DFT results

Formula	Symmetry	System	Functional	Remark	Result
InAl₂CNO	No. 166	-	MACE-MPA-0 (machine-learned potential)	without LO-TO splitting	ω_max(Γ) 696 1/cm
hexagonal ErInO₃	-	-	r²SCAN	-	maximum directional lattice thermal conductivity at 300 K from the Boltzmann transport equation with r2SCAN 12.62 W/(m·K)
PuCoC2	Amm2	+2.25% biaxial strain in the (001) plane	r²SCAN	doubtful; without LO-TO splitting	ω_max(Γ) 1248 1/cm
Ca₄MgSe₅(101̄7)	No. 166	terminated by a half-occupied layer of Se, with Ca, Se, Ca, Se and Mg beneath, from the bulk band edges	HSE	-	surface EA 2.43 eV
RbTl₂UTe₄	No. 10	-	r2SCAN+rVV10	-	magnitude of the spin contribution to the uranium magnetic moment in the presence of SOC 1.95 μB
SrAgAs	P63/mmc	(10-11) surface, ending in half a plane of Sr over Ag, from the bulk band edges	HSE	-	valence band maximum below the vacuum level 2.50 eV
Ta₄Ir₅Sb₅	No. 82	-	r2SCAN + SOC	The undoped crystal's own electrons and holes change the coefficient by 10 μV/K or more up to 10¹⁸ per cm³ at 900 K, and the second set's often at heavier doping and lower temperature too. Those values hang on the gap, and on giving electrons and holes the same relaxation time. HSE06 gives these bands a gap of 1.53 eV	Seebeck coefficient Sa of the undoped material at 600 K -340 uV/K; Seebeck coefficient Sa of the undoped material at 900 K -276 uV/K; intrinsic Seebeck coefficient along the c axis at 600 K -361 uV/K; intrinsic Seebeck coefficient along the c axis at 900 K -272 uV/K
Y₂Pd₁₅Ag₂	No. 166	-	r²SCAN	-	ħω_p (intraband, unscreened) 3.67 eV; ħω of the lowest plasmon 8.21 eV; quasi-static Q_LSPR (−ε1/ε2) at 633 nm 0.37; solar absorptivity of the opaque material 35 %; VLT (10 nm film) 27 %; energy width ΔE of the hyperbolic window 0.00 eV
FeCuP	No. 129	-	r²SCAN	-	formation energy -0.18 eV atom⁻¹
InGeNbO₆	No. 102	-	r²SCAN	-	band gap Eg neglecting spin-orbit coupling (r2SCAN) 2.61 eV
TlCrWO₆	No. 149	-	HSE	-	calculated direct band gap 2.18 eV; calculated fundamental gap including spin–orbit effects 2.05 eV
Ga₇BN₈	No. 8	point defect Ga_{N}, Wyckoff site 4b, x = 0.08, y = 0.28, z = 0.53, growth conditions minimizing the defect formation energy	r2SCAN with HSE06 band edges	further charges may be stable	charge-state +1 formation energy (EF at the VB maximum) 2.24 eV; charge-state 0 formation energy (EF at the VB maximum) 4.50 eV; charge-state -1 formation energy (EF at the VB maximum) 7.36 eV